Calculated properties

| Formula | Space group | System | Functional | Result |
|---|---|---|---|---|
| Hf$_{3}$Sb | Pm$\bar{3}$n, #223 | in the unit cell of Ti$_{3}$Sb | PET-MAD-S 1.6 (machine-learned potential) | lowest optical phonon at the zone centre (negative if imaginary) 104.5 cm⁻¹ |
| MoYRa$_{2}$O$_{6}$ | Fm$\bar{3}$m, #225 | (001) biaxial strain, ε = -0.75% | r2SCAN | lowest optical phonon at the zone centre (negative if imaginary) 89.21 cm⁻¹ |
| GaZn$_{2}$LiS$_{4}$ | I$\bar{4}$2m, #121 | at 5 gigapascals | PBEsol | lowest optical phonon at the zone centre (negative if imaginary) 90.46 cm⁻¹; mean electronic relative permittivity 5.655; long-wavelength refractive index (mean over directions) 2.378; birefringence (extraordinary less ordinary index) 0.025 |
| HgBeGeSe$_{4}$ | I$\bar{4}$, #82 | - | HSE06 | lowest optical phonon at the zone centre (negative if imaginary) 53.25 cm⁻¹ |